Computed values

* Cu2ScLaO4 (P-3m1, trigonal): r2SCAN conduction-band effective mass 1.04 m_0